Calculated properties

r2SCAN gives ThCe2O6 in I4/mmm, #139 a unit cell volume (18 atoms) of 248.9 Å³.
LDA predicts that Y2C in R-3m, #166 has a unit cell volume (hexagonal axes) of 194.8 Å³, a number of formula units Z of 3 and a volume per atom of 21.65 Å³.
r2SCAN gives Ru2Zr3Si4 in C2/m, #12 a unit cell volume of 295.8 Å³ and a number of atoms in the cell of 18.
r2SCAN gives Ra2SiS4 in Pnma a cell volume (28 atoms) of 782.9 Å³.
TM predicts that cubic perovskite NiTlF3 (remark: not the ground state) has a unit cell volume of 67.64 Å³, a number of atoms in the cell of 5 and a volume per atom of 13.53 Å³.
r2SCAN gives Cu2Y4SrBaO10 in Pmc2_1, #26 a unit cell volume (36 atoms) of 484.6 Å³.
HSE06 predicts that Al4BaSe7 in Pc, #7 has a unit cell volume of 647.5 Å³ and a number of formula units Z of 2.
PET-OMAD-S (machine-learned potential) predicts that WO3 in P4/nmm, #129 has a conventional cell volume (Z = 2) of 111.3 Å³.
r²SCAN+rVV10 gives AlSr2O3H in I4mm, #107 a cell volume (Z = 2) of 179.2 Å³.
PBEsol gives Al2CrZr3C2 in P3m1, #156 a volume of the conventional unit cell (Z = 1) of 123.6 Å³.
LDA gives Bi4P3Se in Pm, #6 a volume of the conventional unit cell (Z = 1) of 201.5 Å³.
MACE-MPA-0 (machine-learned potential) gives Cu6Rh in R-3m, #166 a unit-cell volume (hexagonal axes, 21 atoms) of 261.3 Å³ and a volume per atom of 12.44 Å³.
r²SCAN+rVV10 gives SnMg4As4 in Cmcm, #63 a cell volume V (36 atoms) of 899.3 Å³.
r²SCAN+rVV10 gives PuCeRb2S4 in P2/m, #10 a conventional cell volume (8 atoms) of 232.2 Å³.
EAM (force field) predicts that Ni7Fe in Fm-3m, #225 has a volume of the conventional unit cell of 351.2 Å³ and a number of atoms in the cell of 32.
SevenNet-l3i5 (machine-learned potential) gives Ge a conventional cell volume of 190.1 Å³, a number of atoms in the cell of 8 and a volume per atom of 23.76 Å³.
optB86b-vdW gives Ge5Te6 in R-3m, #166 a unit cell volume (hexagonal axes, Z = 3) of 899.6 Å³.
PBE predicts that NiCo2Fe3 in P4/mmm, #123 has a unit-cell volume of 68.99 Å³ and a number of atoms in the cell of 6.
r2SCAN predicts that GaInNSb in Pmn2_1, #31 has a unit cell volume of 169.7 Å³, a number of atoms in the cell of 8 and a volume per atom of 21.21 Å³.
HSE06+D3 gives ZnSe in P6_222, #180 a cell volume V of 119.6 Å³, a number of formula units Z of 3 and a volume per atom of 19.93 Å³.
GFN1-xTB (tight binding) gives SnMo2TiSe8 in C2/m, #12 (remark: doubtful: it relaxed to a cell whose proportions differ from the given one's by over 8%) a conventional cell volume (Z = 2) of 510.9 Å³ and a volume per atom of 21.29 Å³.
r2SCAN predicts that GaThSi in P6/mmm, #191 has a volume of the unit cell of 128.5 Å³, a number of atoms in the cell of 6 and a volume per atom of 21.42 Å³.
r²SCAN+rVV10 predicts that NpInNa2Se4 in P2/m, #10 has a cell volume (Z = 1) of 202.3 Å³.
PET-MAD-S 1.6 (machine-learned potential) predicts that GaPdRh2 in I4/mmm, #139 has a volume of the conventional unit cell (8 atoms) of 112.3 Å³.
vdW-DF-C09 predicts that InAuCu4 in C2/m, #12 has a unit cell volume of 168.8 Å³ and a number of atoms in the cell of 12.
GFN1-xTB (tight binding) predicts that Mo4S6TeSe in P1, #1 (remark: doubtful: it relaxed to a cell whose proportions differ from the given one's by over 8%) has a unit cell volume (12 atoms) of 220.1 Å³.
PBEsol predicts that Ga6N5P in Cm, #8 has a conventional cell volume (24 atoms) of 302.7 Å³.
r²SCAN+rVV10 gives ScCeRbSe5 in Cmcm, #63 a volume of the unit cell (32 atoms) of 880.3 Å³.
r²SCAN+rVV10 gives KTe4 in P2_1/c, #14 a cell volume of 749.2 Å³ and a number of atoms in the cell of 20.
rev-vdW-DF2 predicts that Pt3WSSe7 in P3m1, #156 has a cell volume V (12 atoms) of 250.4 Å³.
vdW-DF-C09 gives Ag4NaBr5 in I4/mmm, #139 a cell volume (20 atoms) of 464.3 Å³.
r²SCAN+rVV10 predicts that BiPd2BaSb in P2_1/m, #11 has a conventional cell volume (Z = 2) of 250.3 Å³ and a volume per atom of 25.03 Å³.